Simulation summary

Calculations on Co4Mn3CrS8 (P-4) with r2SCANh yield a unit cell volume of 320.5 Å³, a number of atoms in the cell of 16 and a volume per atom of 20.03 Å³. With DFT-r2SCAN, we obtain for ordered Mg7Ga0.5Al0.5 (P-6m2) a unit cell volume (16 atoms) of 344.2 Å³. With BLYP, we obtain for hexagonal Na3Sb (P63/mmc) a volume of the unit cell (8 atoms) of 244.9 Å³. Calculations on PdRb2Br2ClI (Amm2) with DFT-r2SCAN yield a cell volume V (14 atoms) of 535.2 Å³. Calculations on NiCuAl2 (P4/mmm) with DFT-PBE yield a unit cell volume of 50.75 Å³ and a number of formula units Z of 1. Calculations on Ta2Sr3Ba3N6 (Pm) with DFT-HSE06 yield a unit cell volume of 312.8 Å³ and a number of formula units Z of 1. With DFT-r2SCAN, we obtain for Ag2Rb3I5 (Immm) a conventional cell volume (Z = 2) of 798.4 Å³. With DFT-r2SCAN, we obtain for Fe4ZrSc (F-43m) a unit cell volume (24 atoms) of 353.5 Å³. Calculations on ordered Mg0.75Zn0.25O (P3m1) with MACE-MPA-0 (machine-learned potential) yield a unit cell volume (8 atoms) of 97.80 Å³. With r2SCAN+D3(BJ)-ATM, we obtain for Cu2AgFrTe2 (C2/m) a cell volume V of 432.5 Å³ and a number of formula units Z of 2. Calculations on MoMn2O6 (P312) with r2SCAN+U yield a volume of the unit cell of 97.83 Å³ and a number of atoms in the cell of 9. With DFT-r2SCAN, we obtain for Ga7Zn2As9 (Imm2) a cell volume (36 atoms) of 813.2 Å³. With DFT-r2SCAN, we obtain for CoIr4Ta3 (P4/mmm) a volume of the conventional unit cell (8 atoms) of 121.3 Å³. With DFT-r2SCAN, we obtain for Co2CuFeLa4Ge8 (Cm) a cell volume (Z = 2) of 623.2 Å³. With DFT-r2SCAN, we obtain for Pt2Ni4Ta3 (Immm) a volume of the unit cell (Z = 2) of 252.7 Å³. Calculations on Cd2La (P6/mmm) with HISS yield a volume of the unit cell (3 atoms) of 82.39 Å³.